Formula, Symmetry, System, Method, Remark, Result, experiment
ordered Hf0.5Ti0.5W3, "Cmmm, orthorhombic", -, PBEsol+DMFT, -, linear specific heat coefficient γ 7.172 mJ/(mol K²), -
Y2RhGa2, "C2/m, monoclinic", -, DFT (r2SCAN), -, hull distance 18 meV atom⁻¹; cohesive energy 4.73 eV atom⁻¹; total DOS at the Fermi energy 0.46 per eV per atom; γ_band 5.40 mJ/(mol K²); density ρ 6.61 g/cm3, -
Sr3Al2SnO9, "P-3m1, trigonal", -, DFT (r2SCAN), -, hull distance 90 meV atom⁻¹; cohesive energy 5.47 eV atom⁻¹; total DOS at the Fermi energy 0.38 per eV per atom; γ_band 13.5 mJ/(mol K²); density ρ 5.45 g/cm3; formation energy with SOC -2.707 eV atom⁻¹, -
MoGa2, "Cmcm, orthorhombic", -, DFT (r2SCAN), -, hull distance 0.0 meV atom⁻¹; cohesive energy 3.95 eV atom⁻¹; total DOS at the Fermi energy 0.28 per eV per atom; γ_band 1.98 mJ/(mol K²); density ρ 8.64 g/cm3, -
Sm3Tl5, "Cmcm, orthorhombic", -, DFT (r2SCAN), 4f levels left out, total DOS at the Fermi energy 0.50 per eV per atom; γ_band 9.36 mJ/(mol K²); density ρ 11.08 g/cm3; density of states at the Fermi level with spin-orbit coupling 0.48 per eV per atom, -
Fe3Ni3Zn2C2, "Fmmm, orthorhombic", -, PBEsol+DMFT, -, linear specific heat coefficient γ 116.7 mJ/(mol K²), -
TiNbV4, "F-43m, cubic", -, PBEsol+DMFT, -, linear specific heat coefficient γ 43.458 mJ/(mol K²), -
Nd3Ni2Al5, "Immm, orthorhombic", "double counting: fixed, bands: r2scan, kelvin: 600", r2SCAN+DMFT at 600 K with a fixed double counting, 4f levels left out, "DMFT magnetic-ion character of the band-edge states (lesser of the two edge values, 0 if there is no gap or a broad band defines it) 0.00 %; electronic heat capacity coefficient by DMFT 17.5 mJ/(mol K²)", -
SrIn2P2, "R-3m, rhombohedral", -, DFT-PBEsol, -, frequency of the lowest Γ-point optical mode (negative values denote imaginary frequencies) 62.58 1/cm; isotropically averaged linear thermal expansion coefficient (TEC) at room temperature 10.37 ppm/°C; α_⊥c(300 K) 9.344 ppm/°C; c-axis coefficient of thermal expansion (CTE) at room temperature 12.41 ppm/°C; mean Gruneisen parameter ⟨γ⟩ (300 K) 1.161; constant-pressure heat capacity at room temperature 118.00 J/(mol K), -
Ba2YNi3O7, Pmmm, -, r2SCAN+U, -, hull distance 56 meV atom⁻¹; total DOS at the Fermi energy 0.07 per eV per atom; γ_band 2.1 mJ/(mol K²); density ρ 6.27 g/cm3, -
Mg2Rh4GaSn, "P4/mmm, tetragonal", -, DFT (r2SCAN), -, hull distance 0.0 meV atom⁻¹; cohesive energy 4.62 eV atom⁻¹; total DOS at the Fermi energy 0.19 per eV per atom; γ_band 3.68 mJ/(mol K²); density ρ 9.17 g/cm3; formation energy with SOC -0.707 eV atom⁻¹, -
PuNiIr, Imma, -, DFT (r2SCAN), -, hull distance 0.0 meV atom⁻¹; cohesive energy 5.56 eV atom⁻¹; total DOS at the Fermi energy 1.17 per eV per atom; γ_band 8.31 mJ/(mol K²); density ρ 16.54 g/cm3; formation energy with SOC -0.573 eV atom⁻¹, -
V2Co3Ni3, "Pmmm, orthorhombic", -, PBEsol+DMFT, -, linear specific heat coefficient γ 25.896 mJ/(mol K²), -
AlB2-type TiB2, "P6/mmm, hexagonal", -2.25% uniaxial strain along [11-20], PBEsol+DMFT, -, linear specific heat coefficient γ 1.035 mJ/(mol K²), unstrained TiB2 (P6/mmm): Sommerfeld coefficient = 1.08 mJ/(mol K²)
Ho6Cu16Al7, "Fm-3m, cubic", -, DFT (r2SCAN), -, hull distance 0.0 meV atom⁻¹; total DOS at the Fermi energy 0.46 per eV per atom; γ_band 31.6 mJ/(mol K²); density ρ 8.03 g/cm3, -
GaSiP3, Pnma, -, DFT (r2SCAN), -, hull distance 103 meV atom⁻¹; cohesive energy 3.73 eV atom⁻¹; total DOS at the Fermi energy 0.03 per eV per atom; γ_band 0.30 mJ/(mol K²); density ρ 3.47 g/cm3, -
Ti2AlN MAX phase, -, -, PBEsol+DMFT at 600 K with a fixed double counting, -, "DMFT magnetic-ion character of the band-edge states (lesser of the two edge values, 0 if there is no gap or a broad band defines it) 0.00 %; electronic heat capacity coefficient by DMFT 5.16 mJ/(mol K²)", "Sommerfeld coefficient = 5.92 mJ/(mol K²) (MAX phase, low-temperature heat capacity)"
Tb2ReC2, Pnma, -, DFT (r2SCAN), 4f levels left out, hull distance 0.0 meV atom⁻¹; total DOS at the Fermi energy 0.37 per eV per atom; γ_band 4.35 mJ/(mol K²); density ρ 10.49 g/cm3; formation energy with SOC -0.540 eV atom⁻¹, -
PuGa3, "R-3m, rhombohedral", -, DFT (r2SCAN), -, hull distance 8 meV atom⁻¹; cohesive energy 3.41 eV atom⁻¹; total DOS at the Fermi energy 0.58 per eV per atom; γ_band 5.44 mJ/(mol K²); density ρ 9.69 g/cm3; formation energy with SOC -0.468 eV atom⁻¹, "Sommerfeld coefficient = 100 mJ/(mol K²) (trigonal (R-3m), approximate value); PuGa3 (Ni3Sn type, P63/mmc): density = 9.48 g/cm³ (X-ray)"
SrMg2Rh, Cmcm, -, DFT (r2SCAN), -, hull distance 0.0 meV atom⁻¹; cohesive energy 2.99 eV atom⁻¹; total DOS at the Fermi energy 0.48 per eV per atom; γ_band 4.56 mJ/(mol K²); density ρ 4.06 g/cm3, -
Mn14FeGa, "Amm2, orthorhombic", -, PBEsol+DMFT, -, linear specific heat coefficient γ 112.66 mJ/(mol K²), -
ScTiCu4GaAl, "P4/mmm, tetragonal", -, DFT (r2SCAN), -, hull distance 11 meV atom⁻¹; cohesive energy 4.21 eV atom⁻¹; total DOS at the Fermi energy 0.25 per eV per atom; γ_band 4.72 mJ/(mol K²); density ρ 6.64 g/cm3, -
CaAl2SiO4(OH)4, I41/a, -, DFT (r2SCAN), -, constant-volume heat capacity at 50 K 14 J/(mol K); constant-volume heat capacity at 100 K 62 J/(mol K); constant-volume heat capacity at 200 K 163 J/(mol K); constant-volume heat capacity at 298 K 230 J/(mol K); constant-volume heat capacity at 600 K 318 J/(mol K); constant-volume heat capacity at 1000 K 350 J/(mol K), -
YbCd2Sb2, "P-3m1, trigonal", -, r2SCAN+rVV10, -, hull distance 0.0 meV atom⁻¹; cohesive energy 2.65 eV atom⁻¹; total DOS at the Fermi energy 0.17 per eV per atom; γ_band 2.00 mJ/(mol K²); density ρ 7.65 g/cm3; formation energy with SOC -0.536 eV atom⁻¹, -
Pt12Ga3Sn, "P4/mmm, tetragonal", -, DFT (r2SCAN), -, hull distance 12 meV atom⁻¹; cohesive energy 5.44 eV atom⁻¹; total DOS at the Fermi energy 0.55 per eV per atom; γ_band 20.8 mJ/(mol K²); density ρ 18.15 g/cm3; formation energy with SOC -0.416 eV atom⁻¹, -
Mg2B2O5, "P-1, triclinic", -, "r2SCAN, quasi-harmonic to first order, at constant pressure, with the electrons' part, if any", -, constant-pressure heat capacity C_p at room temperature computed with the r2SCAN functional 137.7 J/(mol K), -
PdO2F5, "P1, triclinic", "+2.4% uniaxial strain along [001], other dimensions held", PBEsol+DMFT, -, linear specific heat coefficient γ 37.304 mJ/(mol K²), -
SiPN3, "P21, monoclinic", -, DFT (r2SCAN), -, S_vib at 50 K 1.0 J/(mol K); S_vib at 100 K 6.0 J/(mol K); S_vib at 200 K 25.5 J/(mol K); S_vib at 298 K 47.5 J/(mol K); S_vib at 600 K 106.5 J/(mol K); S_vib at 1000 K 162.0 J/(mol K), -
NiIr2, Cmcm, -, DFT (r2SCAN), -, hull distance 71 meV atom⁻¹; cohesive energy 6.24 eV atom⁻¹; total DOS at the Fermi energy 1.14 per eV per atom; γ_band 8.04 mJ/(mol K²); density ρ 18.74 g/cm3; formation energy with SOC 0.043 eV atom⁻¹, -
Ag2HgSnS4, "I-42m, tetragonal", -, r2SCAN+rVV10, -, S_vib at 50 K 80.0 J/(mol K); S_vib at 100 K 151.2 J/(mol K); S_vib at 200 K 256.0 J/(mol K); S_vib at 298 K 327.2 J/(mol K); S_vib at 600 K 461.6 J/(mol K); S_vib at 1000 K 562.4 J/(mol K), -
C10H4AgN2S8, "Pnnm, orthorhombic", -, r2SCAN+rVV10, -, hull distance 404 meV atom⁻¹; cohesive energy 4.65 eV atom⁻¹; total DOS at the Fermi energy 0.07 per eV per atom; γ_band 4.2 mJ/(mol K²); density ρ 2.36 g/cm3, -
ordered SiTe1.5S0.5, "C2, monoclinic", -, DFT-PBEsol, -, isotropically averaged linear thermal expansion coefficient (TEC) at room temperature 12.05 ppm/°C; mean Gruneisen parameter ⟨γ⟩ (300 K) 0.475; constant-pressure heat capacity at room temperature 67.92 J/(mol K); S at 298.15 K 110.40 J/(mol K), -